Calculated properties

[PET-MAD-S 1.6+D3(BJ) (machine-learned potential)] At1 Br3 in Cmc2_1, constrained to the AtCl3 lattice: lowest zone-centre optic mode frequency (negative when imaginary) = 12.52 1/cm